Computed values

Formula & Space group & System & Method & Remark & Result & lab value \\
\hline
LaRe2B2 & I4/mmm & - & r²SCAN & - & DOS within ~0.2 eV of EF 0.435 states/eV per atom & - \\
Ga3VO7 (gallium vanadium oxide) & R3m, rhombohedral & +1% equibiaxial strain in (11-20) & PBEsol & - & strain energy 1.605 meV atom⁻¹; mean biaxial stress (tension positive) 2.163 GPa & - \\
Ba-Rh-In compound Ba3Rh3In & Cmcm, orthorhombic & - & r²SCAN & - & ħω_p (intraband, unscreened) 2.44 eV; smallest principal Drude plasma energy ħω_p 1.94 eV; first (lowest) plasmon energy 9.75 eV; solar energy absorption of an opaque layer 48 %; visible transmittance T_vis at a film thickness of 10 nm 27 %; spectral width of the hyperbolic regime 0.00 eV & - \\
AsCl3 & P2_12_12_1, orthorhombic & - & r2SCAN+rVV10 & - & convex hull distance ΔE_hull 0.0 meV atom⁻¹; crystal binding energy relative to isolated atoms 2.65 eV per atom; ρ 2.75 g/cm³ & - \\
ordered Mg0.25Cd0.5Zn0.25Se & I-4, tetragonal & Zn monovacancy & r2SCAN+rVV10 with HSE06 band edges & further charges may be stable & number of unpaired electrons (q = +2) 0.00; number of unpaired electrons (q = 0) 0.00; number of unpaired electrons (q = -1) 1; number of unpaired electrons (q = -2) 0.00 & - \\
ScCo2P2 & I4/mmm & - & r²SCAN & metallic, and in good metals electrons carry most of the heat & B/G ratio 1.68; longitudinal sound velocity 7.35 km s⁻¹; shear sound velocity 4.23 km s⁻¹; vm 4.70 km s⁻¹; Debye temp. 601 K; minimum lattice thermal conductivity 1.6 W m⁻¹ K⁻¹ & - \\
ZnTeO3 & Pbca, orthorhombic & - & r²SCAN & - & K0 57 GPa & - \\
InGa3Sn & P-1 & - & r²SCAN & - & number of electrons in occupied 4p states per Ga atom 1.9; DOS-weighted average of E − EF over occupied Ga 4p states -3.97 eV; number of electrons in occupied 5s states per Sn atom 1.5; DOS-weighted average of E − EF over occupied Sn 5s states -6.69 eV; number of electrons in occupied 5p states per Sn atom 2.3; DOS-weighted average of E − EF over occupied Sn 5p states -3.05 eV & - \\
Sr-Ir-Al compound SrIrAl4 & Cmcm, orthorhombic & - & r²SCAN & - & zz component of the Sr electric-field-gradient tensor in its principal axis system 4.73 ×10²¹ V/m²; EFG asymmetry (Sr) 0.06; magnitude of e²qQ/h at the Sr site 34.9 MHz; highest NQR transition frequency for Sr 5.81 MHz & - \\
Ru-Rh-Pd compound RuRh2Pd & R-3m, rhombohedral & (11-20) face, 4.0-Å-thick slab & r²SCAN & - & theoretical electronic band gap 0.00 eV & - \\
SrZnP14 & Pnma & - & r²SCAN & - & convex hull distance ΔE_hull 0.0 meV atom⁻¹; crystal binding energy relative to isolated atoms 3.45 eV per atom; ρ 2.92 g/cm³ & - \\
BaPbBr (barium lead bromide) & R-3m, rhombohedral & - & SevenNet-l3i5 (machine-learned potential) & - & heat of formation -1.36 eV per atom & - \\
GeOSe & P2_1/c, monoclinic & - & r2SCAN+rVV10 & - & phonon free energy at 50 K 51 meV atom⁻¹; phonon free energy at 100 K 47 meV atom⁻¹; phonon free energy at 200 K 30 meV atom⁻¹; phonon free energy at 298 K 4 meV atom⁻¹; phonon free energy at 600 K -115 meV atom⁻¹; phonon free energy at 1000 K -329 meV atom⁻¹ & - \\
Sc4Fe7Ge6 (scandium iron germanide) & Im-3m, cubic & - & r²SCAN & - & heat of formation -0.35 eV per atom & - \\
YAg(CO3)2 & C2/c, monoclinic & free carriers (electrons) & HSE06 with spin–orbit coupling & - & thermoelectric power (TEP) at 900 K with doping of 1e+18 per cubic centimetre -612 μV/K; thermoelectric power (TEP) at 900 K with doping of 1e+19 per cubic centimetre -414 μV/K; thermoelectric power (TEP) at 900 K with doping of 1e+20 per cubic centimetre -223 μV/K; thermoelectric power (TEP) at 900 K with doping of 1e+21 per cubic centimetre -72 μV/K & - \\
BaTe3 (barium telluride) & Pmm2, orthorhombic & - & r2SCAN+rVV10 & - & Ba 5d contribution to N(EF) in states per eV per Ba atom 0.040; Te 5s contribution to N(EF) in states per eV per Te atom 0.015; Te 5p contribution to N(EF) in states per eV per Te atom 0.20 & - \\
Cu3ZnW4O16 (copper zinc tungsten oxide) & P1, triclinic & - & r2SCAN shifted to the HSE06 gap & - & refractive index n (λ → ∞) 2.21; electronic dielectric constant 4.87; refractive index at 589 nm 2.27; long-wavelength birefringence 0.219; refractive-index anisotropy at 589 nm 0.256; Abbe no. 24 & - \\
Ta2CB & P-3m1, trigonal & - & PBEsol & - & lowest optical phonon frequency at Γ (imaginary shown as negative) 50.26 1/cm; ab-plane electron-phonon resistivity at 300 K 73.40 micro-ohm cm; phonon resistivity ρph parallel to c at T = 300 K 61.69 micro-ohm cm; e-ph coupling constant 1.151; electron mean free path (EMFP) at 300 K 2.029 nm & - \\
La2Ni3P4 (lanthanum nickel phosphide) & P-4m2, tetragonal & - & r²SCAN & - & DOS within ~0.2 eV of EF 0.387 states/eV per atom & - \\
Al0.109Ga0.891As & F-43m, cubic & random-alloy phase & r²SCAN & - & average first-neighbour Ga–As interatomic distance 2.45 Å; average first-neighbour Al–As interatomic distance 2.45 Å & - \\
SrSF & Cmce, orthorhombic & - & r²SCAN & - & average vibrational frequency of the strontium atoms 131 1/cm; average vibrational frequency of the sulfur atoms 223 1/cm; average vibrational frequency of the fluorine atoms 235 1/cm & - \\
RbNaS (rubidium sodium sulfide) & P4/nmm, tetragonal & Rb interstitial & r2SCAN+rVV10 with HSE06 band edges & - & E(1+/0) - E_VBM 3.39 eV; donor ionization energy (1+/0) 0.08 eV & - \\
Y2BiAs & R-3m & - & HSE06 & - & theoretical electronic band gap 0.00 eV & - \\
Sc-Zn-Al compound Sc2Zn5Al & Amm2, orthorhombic & - & r²SCAN & - & Bader volume averaged over Sc sites 11.6 Å3; Bader volume averaged over Zn sites 18.3 Å3; Bader volume averaged over Al sites 15.8 Å3 & - \\
C15H10BrFO3S & P-1 & - & r2SCAN+rVV10 & - & convex hull distance ΔE_hull 278 meV atom⁻¹; crystal binding energy relative to isolated atoms 5.14 eV per atom; ρ 1.88 g/cm³ & - \\
BiCdSe2I & C2/m & - & r2SCAN+rVV10 & - & phonon free energy at 50 K 17 meV atom⁻¹; phonon free energy at 100 K 8 meV atom⁻¹; phonon free energy at 200 K -23 meV atom⁻¹; phonon free energy at 298 K -67 meV atom⁻¹; phonon free energy at 600 K -244 meV atom⁻¹; phonon free energy at 1000 K -540 meV atom⁻¹ & - \\
HBO2 & P2_1, monoclinic & - & r²SCAN & - & hydrostatic charge constant (dh) 2.5 pC/N; lowest principal piezoelectric d coefficient (E ∥ polar axis) -1.2 pC/N; largest shear piezoelectric strain constant 7.9 pC/N; maximum thickness-shear electromechanical coupling coefficient k² 10.8 %; clamped piezoelectric film sensing FoM 8.6 GV/m & - \\
Li3PSSe3 & Cm, monoclinic & - & r²SCAN & - & ρ 3.012 g/cm³; mean nearest-neighbour (NN) spacing 2.266 Å; a-axis length 8.246 Å; cell length b 8.268 Å; unit cell dimension c 6.582 Å; β (conventional cell) 128.0 deg & - \\
Mn-Fe compound Mn3Fe & I4/mmm, tetragonal & - & r2SCAN with spin–orbit coupling & - & magnetocrystalline anisotropy K -1.46 MJ/m³; MAE -0.12 meV per magnetic atom; net spin magnetization 1.20 T & - \\
MoTeSe & P-3m1, trigonal & - & perturbation theory (r2SCAN) & - & ε_inf specified in the AMSET settings 14.4 & - \\
WAlO4 (tungsten aluminum oxide) & Cmmm, orthorhombic & - & r²SCAN & - & a-axis length 6.342 Å; cell length b 6.645 Å; unit cell dimension c 2.829 Å; ρ 7.655 g/cm³; mean nearest-neighbour (NN) spacing 1.896 Å & WAlO4 (C2/m): density = 7.69 g/cm³ (single crystal) \\
AlN(10-10) contacted by MoAl5 & - & - & r²SCAN & - & energy per unit interface area 1.76 J/m^2 & - \\